DFT results

[r²SCAN+rVV10 with HSE06 band edges] Ag3SbSe2S2 in C2, silver vacancy, site 4c at 0.22 0.34 0.27: transition level above valence band (0/-1) = 0.03 eV, transition level below conduction band (0/-1) = 1.05 eV
[r²SCAN+rVV10] trigonal Nd2O3 (0001) covered by cubic Cu (111), coincidence cell 2: shortest distance across = 2.04 Å, interface dipole = 1.02 eV
[r2SCAN] Mg2Ge2O4(O2) in Pmma: electronic permittivity by r2SCAN = 3.39
[r2SCAN] YRuZn in Pnma: width of hyperbolic range = 0.00 eV, mean interband ε2 from 800 to 2500 nm = 47
[r2SCAN] CsKAuF6 in Cm: mean Bader charge (Cs) = 0.94 e, mean Bader charge (K) = 0.93 e, mean Bader charge (Au) = 1.86 e, mean Bader charge (F) = -0.62 e
[HSE06] CeTh5N6 in C2/m: calculated band gap = 0.0 eV
[r2SCAN] Fe5B6 in Cmmm: nearest neighbours (B–B) = 1.71 Å, nearest neighbours (Fe–B) = 2.11 Å
[rev-vdW-DF2] Hf3VS8 in R-3m: formation energy = -1.5 eV per atom